Computed values

With DFT (r2SCAN), we obtain for Ca2P3Pd2Pt2 (I-4m2) a conventional cell volume of 321.3 Å³ and a number of formula units Z of 2. Calculations on AuNiRhZn3Zr3 (P-6) with DFT (r2SCAN) yield a cell volume V (Z = 1) of 151.0 Å³ and a volume per atom of 16.78 Å³. With r²SCAN+SOC, we obtain for IrMo (P-6m2) a conventional cell volume (Z = 1) of 29.49 Å³. With DFT (r2SCAN), we obtain for AlNiPt2 (P4/mmm) a cell volume (4 atoms) of 54.16 Å³ and a volume per atom of 13.54 Å³. With r²SCAN+SOC, we obtain for AuNbTi2 (Fm-3m) a cell volume V (16 atoms) of 263.6 Å³. Calculations on LuAgO (P4/nmm) with SevenNet-l3i5 (machine-learned potential) yield a cell volume (6 atoms) of 107.2 Å³. Calculations on AlInN5Sc3 (I4mm) with DFT-PBEsol yield a unit-cell volume of 219.9 Å³ and a number of formula units Z of 2. With r²SCAN+U+rVV10, we obtain for Br2Cl4In2Ti (C2/m) a cell volume of 483.5 Å³ and a number of atoms in the cell of 18. With DFT (r2SCAN), we obtain for Lu2MnAu2 (P4/mbm) a cell volume of 217.3 Å³ and a number of atoms in the cell of 10. With BEEF-vdW, we obtain for Ni (Im-3m) a unit cell volume of 22.27 Å³, a number of atoms in the cell of 2 and a volume per atom of 11.13 Å³. With DFT (LDA), we obtain for AuBa2Cu (Amm2) a unit-cell volume of 239.5 Å³ and a number of atoms in the cell of 8. With DFT-PBEsol, we obtain for vacancy-ordered double perovskite cesium hafnium bromide (Fm-3m) a conventional cell volume of 1255 Å³ and a number of atoms in the cell of 36. With DFT (LDA), we obtain for ZrPtGe (F-43m) a unit-cell volume (Z = 4) of 227.2 Å³ and a volume per atom of 18.93 Å³. Calculations on Gd2IrO5 (P2_1/c) with DFT (r2SCAN) yield a conventional cell volume (32 atoms) of 388.8 Å³. With PET-OMat-S (machine-learned potential), we obtain for hcp rhenium (P6_3/mmc) a unit cell volume of 30.08 Å³ and a number of atoms in the cell of 2. Calculations on As7BGa5In (R3m) with PET-OMAD-S+D3(BJ) (machine-learned potential) yield a cell volume V (hexagonal axes) of 900.9 Å³ and a number of atoms in the cell of 42. With DFT (r2SCAN), we obtain for Ba2SrUO6 (Fm-3m) a volume of the conventional unit cell (Z = 4) of 708.0 Å³. Calculations on AsNbTi (I4/mmm) with DFT (r2SCAN) yield a unit-cell volume (Z = 4) of 195.4 Å³. With DFT-PBEsol, we obtain for ordered Mg0.2Zn0.8O (I-4) a unit cell volume of 235.7 Å³, a number of atoms in the cell of 20 and a volume per atom of 11.78 Å³. With DFT (r2SCAN), we obtain for Sc6V21C26 (Fm-3m) a volume of the unit cell of 2048 Å³ and a number of atoms in the cell of 212. With r²SCAN+rVV10, we obtain for As3BiLa6Te2 (C2/m) a volume of the conventional unit cell of 764.9 Å³ and a number of atoms in the cell of 24. Calculations on CNS2Sc (P2_1/m) with r²SCAN+rVV10 yield a unit-cell volume of 199.1 Å³ and a number of atoms in the cell of 10. With r²SCAN+rVV10, we obtain for Cs2SnO3 (Cmcm) a unit cell volume of 501.1 Å³ and a number of formula units Z of 4. With DFT (r2SCAN), we obtain for PTi3 (Pm-3n) a cell volume (8 atoms) of 117.9 Å³. Calculations on B2Ir3Th (P6/mmm) with DFT (r2SCAN) yield a unit-cell volume of 83.58 Å³, a number of atoms in the cell of 6 and a volume per atom of 13.93 Å³. Calculations on Ge2OS5Sn (P1) with DFT-PBEsol yield a unit-cell volume of 204.3 Å³, a number of atoms in the cell of 9 and a volume per atom of 22.70 Å³. Calculations on La2Ni2Cu3 (C2/m) with DFT (r2SCAN) yield a cell volume of 246.7 Å³, a number of formula units Z of 2 and a volume per atom of 17.62 Å³. With r²SCAN+U, we obtain for CoO56P16W7 (P-1) a conventional cell volume of 1049 Å³ and a number of formula units Z of 1. Calculations on MnCr2S4 (C2/m) with DFT (r2SCAN) yield a unit cell volume of 244.0 Å³, a number of formula units Z of 2 and a volume per atom of 17.43 Å³. Calculations on Rb2KZrOF5 (I4mm) with hybrid DFT (HSE06) yield a unit cell volume of 393.0 Å³, a number of atoms in the cell of 20 and a volume per atom of 19.65 Å³. Calculations on ordered FeSbSe0.5S0.5 (P-1) with MACE-MPA-0 (machine-learned potential) yield a unit cell volume of 208.3 Å³ and a number of atoms in the cell of 12. Calculations on AlBaCu (P2_13) with DFT (r2SCAN) yield a cell volume of 319.4 Å³, a number of formula units Z of 4 and a volume per atom of 26.62 Å³.